| formula | symmetry | functional | result |
|---|---|---|---|
| La4SbTe2S | P2/m, #10 | GGA-PBEsol | cell volume V (Z = 1) 246.7 Å³ |
| Nb2CP | P63/mmc, #194 | GGA-PBEsol | unit cell volume (8 atoms) 106.5 Å³ |
| Pb2HfO6 | P21/c, #14 | HSE06+D3 | unit cell volume (36 atoms) 459.7 Å³ |
| Cu2HgGeSe2Te2 | Fmm2, #42 | r²SCAN | unit cell volume (32 atoms) 830.4 Å³; volume per atom 25.95 Å³ |